We ran PBEsol+D3 on monoclinic SnZn2SeS3 (Cm, no. 8) and found that its unit cell volume (14 atoms) is 308.2 Å³ and its volume per atom is 22.01 Å³.
We ran PBE+D3 on rock-salt CaSe (Fm-3m) and found that its unit cell volume is 207.1 Å³ and its number of atoms in the cell is 8.
When LaRe3Si2 (P6/mmm) is calculated with PET-OMAD-S (machine-learned potential), the unit cell volume (Z = 1) is 101.6 Å³.
We ran r²SCAN+SOC on cubic AgAuCa2 (Fm-3m, no. 225) and found that its unit cell volume is 382.2 Å³, its number of atoms in the cell is 16 and its volume per atom is 23.88 Å³.
We ran r2SCAN on triclinic Sc5LuSe4S4 (P-1, no. 2) and found that its unit cell volume (14 atoms) is 305.1 Å³.
When tetragonal CoMnV2 (P4/mmm, no. 123) is calculated with MACE-MPA-0 (machine-learned potential), the unit cell volume (4 atoms) is 47.93 Å³.
We ran r2SCAN on monoclinic CuPtPdCo3 (C2, no. 5) and found that its unit cell volume is 151.7 Å³, its number of atoms in the cell is 12 and its volume per atom is 12.64 Å³.
We ran PBEsol on HfZrCr4 (P-3m1) and found that its unit cell volume (12 atoms) is 173.7 Å³ and its volume per atom is 14.48 Å³.
When trigonal SnLi2N2 (P-3m1, no. 164) is calculated with r2SCAN, the unit cell volume (5 atoms) is 49.95 Å³.
We ran SevenNet-l3i5 (machine-learned potential) on rhombohedral Bi2RuLiO6 (R3, no. 146) (remark: not the ground state) and found that its unit cell volume (hexagonal axes) is 394.7 Å³, its number of formula units Z is 3 and its volume per atom is 13.16 Å³.
We ran PBE on monoclinic Ni5Al (C2/m, no. 12) and found that its unit cell volume (12 atoms) is 134.0 Å³.
We ran MACE-MPA-0 (machine-learned potential) on rhombohedral Cu4CdMg2O7 (R3m, no. 160) and found that its unit cell volume (hexagonal axes, 42 atoms) is 524.3 Å³.
When β-Mn-type Al2Mo3C is calculated with r2SCAN, the unit cell volume (24 atoms) is 321.8 Å³.
When rhombohedral ordered Mg3As0.5P1.5 (R-3m, no. 166) is calculated with PW91, the unit cell volume (hexagonal axes) is 668.6 Å³, the number of atoms in the cell is 30 and the volume per atom is 22.29 Å³.
When tetragonal In2PtZr (P4/mmm, no. 123) is calculated with PET-OMat-S (machine-learned potential), the unit cell volume (4 atoms) is 80.63 Å³.
We ran PBE+D3(BJ) on rhombohedral Hg2PF (R3m, no. 160) and found that its unit cell volume (hexagonal axes) is 287.1 Å³ and its number of formula units Z is 3.
We ran PET-OMat-S (machine-learned potential) on triclinic In4NPAs2 (P1, no. 1) and found that its unit cell volume (16 atoms) is 398.6 Å³.
We ran PET-OMAD-S+D3(BJ) (machine-learned potential) on PbSnO2 (P4/nmm) and found that its unit cell volume (Z = 2) is 138.4 Å³ and its volume per atom is 17.30 Å³.
When tetragonal AlGa2CdLa (I-4m2, no. 119) is calculated with LDA, the unit cell volume (10 atoms) is 201.8 Å³.
When rhombohedral Bi2CaK4 (R-3m, no. 166) is calculated with r²SCAN+rVV10, the unit cell volume (hexagonal axes, Z = 3) is 832.6 Å³.
We ran PBEsol on orthorhombic CdSiAsN (I2_12_12_1, no. 24) and found that its unit cell volume is 275.7 Å³, its number of formula units Z is 4 and its volume per atom is 17.23 Å³.
We ran PBE+D2 on cubic BAs (F-43m, no. 216) and found that its unit cell volume is 108.8 Å³ and its number of formula units Z is 4.
When tetragonal NiCoZr4 (I422, no. 97) is calculated with SevenNet-0 (machine-learned potential), the unit cell volume (12 atoms) is 223.0 Å³ and the volume per atom is 18.58 Å³.
When tetragonal ordered Sn0.5Ge0.25Si0.25 (P-4m2, no. 115) is calculated with r2SCAN, the unit cell volume is 111.7 Å³, the number of atoms in the cell is 4 and the volume per atom is 27.93 Å³.